First-principles data

Compound  Space group  System  Theory  Initial-state term of the binding energy shift ΔE_B [eV]
K2BaMnV2O8  P-3m1  Mn 2p core level, reference: ferromagnetic MnP, in space group 62  r²SCAN  -2.27